DFT results

With r2SCAN, we obtain for CaMgPd₂Ga₂ (P3̄m1) an unscreened free-electron (Drude) plasma energy of 6.03 eV, a smallest principal Drude plasma energy ħω_p of 4.13 eV, a lowest volume plasmon energy Ep of 2.81 eV, a width of the transparent window on the high-energy side of the plasmon of 0.00 eV, a −Re(ε)/Im(ε) at a wavelength of 633 nm of 0.96 and a solar absorptance αs (opaque) of 29 %.